Calculated properties

MgSb2Te4 (R-3m), temperature: 300, bands: hse06, carriers: electrons, doping: 19 by AMSET without the carriers' screening of phonons (r2SCAN's bands fitted to HSE06's, with spin-orbit coupling) → thermoelectric power from AMSET for 10¹⁹ electrons/cm³ at 300 K -193 μV K⁻¹, peak n-type thermoelectric power factor S²σ at 300 K from AMSET 31.5 μW/(cm K²), n-type PF_max at 300 K (AMSET, best axis) 37.2 μW/(cm K²), thermoelectric power factor (PF) anisotropy ratio, best/worst axis, with electron doping optimised for the best axis (AMSET, T = 300 K) 1.1, ZT at optimal n-type doping (T = 300 K, assumed κL) 0.30
KNaSn2Sb2 (P3m1), temperature: 300, bands: hse06, carriers: electrons, doping: 19 by AMSET without the carriers' screening of phonons (r2SCAN's bands fitted to HSE06's, with spin-orbit coupling) → thermoelectric power from AMSET for 10¹⁹ electrons/cm³ at 300 K -275 μV K⁻¹, peak n-type thermoelectric power factor S²σ at 300 K from AMSET 29.4 μW/(cm K²), n-type PF_max at 300 K (AMSET, best axis) 35.4 μW/(cm K²), thermoelectric power factor (PF) anisotropy ratio, best/worst axis, with electron doping optimised for the best axis (AMSET, T = 300 K) 2.0, ZT at optimal n-type doping (T = 300 K, assumed κL) 0.58